Computed values

We ran r²SCAN on NbAs (niobium arsenide) (I4₁md) and found that its unit-cell volume is 140.8 Å³, its number of atoms in the cell is 8 and its volume per atom is 17.60 Å³.